| Compound | Space group | System | Method | Remark | Theoretical band gap [eV] | observed |
|---|---|---|---|---|---|---|
| Si4SeS5O2 | P1, triclinic | - | evGW@r2SCAN | - | 5.53 | - |
| Sr2Co2O5 | P1 | - | r2SCAN+U | - | 0.37 | - |
| Tl3Mn2Br2Cl5 | I4/mmm | - | hybrid DFT (HSE06) | - | 4.54 | - |
| L12 AuCu3 | Pm-3m, cubic | (311) facet, 6.7 Å thick film | hybrid DFT (HSE06) | - | 0.00 | bulk AuCu3 (Pm-3m): band gap 0 eV (a metal, no gap) |
| wurtzite ZnO | - | uniaxial ε_[1-100] = +1%, ε⊥ = 0 | HISS | - | 3.44 | unstrained ZnO (P63mc): band gap 3.37 eV (300 K) |
| CsNaTiO3 | Cmcm, orthorhombic | - | hybrid DFT (HSE06) | - | 5.16 | - |
| ordered Mg0.5Cd0.5Se | P-4m2, tetragonal | - | evGW0 | - | 3.23 | - |
| Ba3LaBi2O9 | P-3m1, trigonal | - | DFT (r2SCAN) | - | 0.00 | - |
| Ge5SbTe7 | Cm, monoclinic | - | hybrid DFT (HSE06) | - | 0.00 | - |
| SiGe3 | P3m1 | -1.5% biaxial strain in the (0001) plane | DFT (r2SCAN) | - | 0.32 | - |
| HfSiS4 | I41/amd | - | hybrid DFT (HSE06) | - | 2.68 | - |
| BaPdO3 | R-3m, rhombohedral | - | hybrid DFT (HSE06) | - | 1.98 | - |
| Ba2SrCu3As3 | R32, rhombohedral | R32 ordered phase, 42% dissimilar pairs | HSE12s | doubtful | 0.38 | - |
| MgZrIrAl | F-43m, cubic | - | hybrid DFT (HSE06) | - | 1.44 | - |
| WSbBi | C2/m, monoclinic | - | hybrid DFT (HSE06) | - | 0.00 | - |
| NiPS4 | C2/m, monoclinic | - | hybrid DFT (HSE06) | - | 0.00 | - |
| NaNiUSe3 | Cmcm, orthorhombic | - | hybrid DFT (HSE06) | - | 1.31 | - |
| CsTlSe | P4/nmm, tetragonal | - | optB88-vdW | - | 0.99 | - |
| Gd2VO4(PO4) | I-4m2, tetragonal | - | hybrid DFT (HSE06) | - | 4.64 | - |
| Sn3SeTeS | C2, monoclinic | - | DFT (LDA) | - | 0.00 | - |
| Au2AgZn | P4/mmm, tetragonal | 9 GPa | HISS | - | 0.00 | - |
| ThSe2 | Pnma, orthorhombic | - | hybrid DFT (HSE06) | - | 1.23 | - |
| Zr2InC | R3m, rhombohedral | in the Nb2InC lattice | DFT (PBEsol) | - | 0.00 | - |
| Zn2RhF8 | C2/m, monoclinic | - | hybrid DFT (HSE06) | - | 2.19 | - |